compound  space group  functional  density of states at the Fermi level [per eV per atom]
tetragonal Y<sub>4</sub>ZnAl  P4/mmm, tetragonal  r2SCAN  0.57
BaNp6F25  R-3m  r²SCAN+U  0.34
AlRhO2  P63/mmc  r2SCAN  0.46
orthorhombic La<sub>4</sub>CuTe<sub>3</sub>  Cmmm, orthorhombic  r²SCAN+rVV10  0.63
monoclinic Sc<sub>5</sub>GeS<sub>5</sub>  C2/m, monoclinic  r2SCAN  0.21
Ta3MnFe8  R3m  r2SCAN  0.57
trigonal La<sub>3</sub>PS<sub>2</sub>  P-3m1, trigonal  r²SCAN+rVV10  0.40
monoclinic La<sub>8</sub>Ga<sub>2</sub>Sb  C2/m, monoclinic  r2SCAN  0.96
monoclinic Ac<sub>2</sub>MnN<sub>4</sub>  P2<sub>1</sub>/m, monoclinic  r2SCAN  0.35
monoclinic Ta<sub>2</sub>Cr<sub>3</sub>B<sub>4</sub>  P2<sub>1</sub>/c, monoclinic  r2SCAN  0.49
rhombohedral LaRh<sub>3</sub>Si<sub>7</sub>  R-3c, rhombohedral  r2SCAN  0.093
orthorhombic La<sub>2</sub>PdSi<sub>3</sub>  Fmmm, orthorhombic  r2SCAN  0.63